Computed values

formula, space group, theory, remark, result
orthorhombic Zr4V4Al3Ga, Amm2, GGA-PBEsol, -, cell volume 410.9 Å³; number of formula units Z 2
FeBiCl, Pmn21, SevenNet-0 (machine-learned potential), doubtful: it relaxed to a cell whose proportions differ from the given one's by over 8%, cell volume 144.0 Å³; number of atoms in the cell 6; volume per atom 24.00 Å³
tetragonal V2CrFe, P4/mmm, GGA-PBEsol, -, cell volume (4 atoms) 46.30 Å³
monoclinic BiIn2GaS6, P21/m, PET-OMat-S (machine-learned potential), -, cell volume 490.2 Å³; number of formula units Z 2; volume per atom 24.51 Å³
YNiCuZn, R3m, r²SCAN, -, cell volume (hexagonal axes) 202.6 Å³; number of atoms in the cell 12
rhombohedral CoZnSn2O6, R3, r²SCAN, -, "cell volume (hexagonal axes, Z = 3) 341.2 Å³"
hexagonal Ti, P6/mmm, MACE-MPA-0 (machine-learned potential), -, cell volume 51.01 Å³; number of atoms in the cell 3; volume per atom 17.00 Å³
cubic GeBr4, P-43m, r2SCAN+D3(BJ), doubtful, cell volume (Z = 1) 178.6 Å³
cubic Ca16NiS15, Im-3m, r²SCAN, -, cell volume (64 atoms) 1475 Å³
tetragonal Pt2AgGa, P4/mmm, MACE-MPA-0 (machine-learned potential), -, cell volume (Z = 1) 63.14 Å³
rhombohedral Ta2CN, R-3m, GGA-PBE, -, "cell volume (hexagonal axes, 12 atoms) 133.2 Å³"
LuSeO3F, P21/m, r²SCAN, -, cell volume (12 atoms) 191.6 Å³
cubic W3Rh, Fm-3m, PET-OMat-S (machine-learned potential), -, cell volume (16 atoms) 252.8 Å³
trigonal AuAg2In, P3m1, GGA-PBE, -, cell volume 77.54 Å³; number of atoms in the cell 4
Co6ZrSi4, P-6m2, PET-OMat-S (machine-learned potential), -, cell volume 131.5 Å³; number of formula units Z 1; volume per atom 11.96 Å³
tetragonal Nb4CrCuB4, P4/m, LDA, -, cell volume 110.2 Å³; number of atoms in the cell 10
monoclinic Nb3WMo6, P21/m, PET-OMAD-S (machine-learned potential), -, cell volume (20 atoms) 318.8 Å³
orthorhombic CsRbCaH4, Cmcm, SCAN+rVV10, -, cell volume 611.8 Å³; number of formula units Z 4
trigonal Mg5Ni2O8, P-3m1, r²SCAN, -, cell volume 151.1 Å³; number of atoms in the cell 15
MgSnN2, Pna21, GGA-PBEsol, -, cell volume 222.8 Å³; number of atoms in the cell 16
TlBiTe2, R-3m, GGA-PBE, -, cell volume (hexagonal axes) 435.7 Å³; number of formula units Z 3
monoclinic Ba2CrO5, C2/m, r²SCAN, -, cell volume (32 atoms) 581.1 Å³
rhombohedral RuRh, R-3m, GGA-PBEsol, -, "cell volume (hexagonal axes, 6 atoms) 80.49 Å³"
orthorhombic TaIrSi, Pnma, r²SCAN, -, cell volume (Z = 4) 176.0 Å³
monoclinic Cd4SSe3, Pm, r2SCAN+rVV10, -, cell volume 221.2 Å³; number of formula units Z 1
orthorhombic NbMoSi4C6, Pmm2, MACE-MPA-0 (machine-learned potential), -, cell volume (12 atoms) 136.3 Å³
rhombohedral CdInPS, R3m, r²SCAN, -, "cell volume (hexagonal axes, Z = 3) 307.4 Å³; volume per atom 25.62 Å³"
tetragonal TaSiC2, P-4m2, GGA-PBE, -, cell volume (Z = 1) 50.12 Å³
HfZrGeTiO8, I-4, GGA-PBE, -, cell volume (Z = 2) 258.4 Å³
rhombohedral CdZnTe2, R3m, PET-MAD-S 1.6 (machine-learned potential), -, cell volume (hexagonal axes) 381.0 Å³; number of formula units Z 3; volume per atom 31.75 Å³
ZrSi, Fm-3m, r²SCAN, -, cell volume 157.7 Å³; number of atoms in the cell 8; volume per atom 19.72 Å³
hexagonal Mo2Pt3Ni, P-6m2, HSEsol, -, cell volume (6 atoms) 84.65 Å³; volume per atom 14.11 Å³